First-principles data

PBEsol run on BaPb3 [R-3m] finished: cell volume (hexagonal axes, Z = 9) = 1168 Å³
PBEsol run on monoclinic La8Sb2Te4SeS [C2/m, No. 12] finished: unit cell volume = 998.3 Å³, number of formula units Z = 2
MACE-MPA-0 (machine-learned potential) run on rock-salt SrO [Fm-3m] finished: conventional cell volume = 140.4 Å³, number of atoms in the cell = 8
r2SCAN run on rhombohedral Pr4Y5Pt6 [R3, No. 146] finished: unit cell volume (hexagonal axes, 45 atoms) = 1150 Å³
HSE06+D3 run on tetragonal Mg4Te3Se [P-4m2, No. 115] finished: unit cell volume = 241.2 Å³, number of formula units Z = 1
r2SCAN run on hexagonal Ba4Y3AgAl4O15 [P6_3mc, No. 186] finished: unit cell volume (Z = 2) = 751.1 Å³, volume per atom = 13.91 Å³
r2SCAN run on trigonal BaSrRu2O6 [P3m1, No. 156] finished: volume of the conventional unit cell (10 atoms) = 141.7 Å³
r2SCAN+D3(BJ) run on In6TeS5 [Cm] finished: unit cell volume = 680.9 Å³, number of formula units Z = 2
HSEsol run on tetragonal LaAg5F8 [I-4m2, No. 119] finished: volume of the unit cell (28 atoms) = 420.6 Å³
MS1 run on rhombohedral AuSbO2 [R-3m, No. 166] finished: conventional cell volume (hexagonal axes, Z = 3) = 209.0 Å³
PBEsol run on orthorhombic ZrPd5 [Cmmm, No. 65] finished: unit cell volume = 183.9 Å³, number of formula units Z = 2, volume per atom = 15.32 Å³
MACE-MPA-0 (machine-learned potential) run on monoclinic Ba2Sc4HfZrO12 [Pm, No. 6] finished: unit-cell volume (20 atoms) = 261.4 Å³, volume per atom = 13.07 Å³
r2SCAN run on monoclinic K4FeTe3 [Cc, No. 9] finished: conventional cell volume = 6322 Å³, number of formula units Z = 20, volume per atom = 39.51 Å³
r2SCAN run on tetragonal Y5PtZn4 [P4/mmm, No. 123] finished: volume of the unit cell (Z = 1) = 223.1 Å³, volume per atom = 22.31 Å³
rev-vdW-DF2 run on Ge2SSe [Pmc21] finished: unit cell volume (8 atoms) = 178.6 Å³
r2SCAN run on orthorhombic Ta3Ni2Pt3 [Immm, No. 71] finished: unit cell volume (16 atoms) = 236.5 Å³
r2SCAN run on Nb4FeP [P4/mcc] finished: volume of the conventional unit cell = 189.8 Å³, number of formula units Z = 2
rev-vdW-DF2 run on trigonal SnIn4S7 [P-3m1, No. 164] finished: volume of the unit cell (Z = 1) = 273.9 Å³
r2SCAN run on MgAu2 [C2/m] finished: conventional cell volume = 209.3 Å³, number of atoms in the cell = 12
r2SCAN+U+rVV10 run on trigonal TlBiVCl6 [P-31c, No. 163] finished: volume of the conventional unit cell (Z = 2) = 537.8 Å³, volume per atom = 29.88 Å³
HSE06 run on CaPb2TeO6 [C2/m] finished: cell volume (Z = 2) = 286.0 Å³
r2SCAN run on tetragonal Y2PdCd [P4/mmm, No. 123] finished: conventional cell volume = 94.87 Å³, number of formula units Z = 1
PET-OMat-S+D3(BJ) (machine-learned potential) run on triclinic Mg2ZnCd3S2Se4 [P1, No. 1] finished: volume of the conventional unit cell (Z = 1) = 304.9 Å³
r2SCAN run on rhombohedral Mn6Be7 [R-3m, No. 166] finished: conventional cell volume (hexagonal axes, 39 atoms) = 401.3 Å³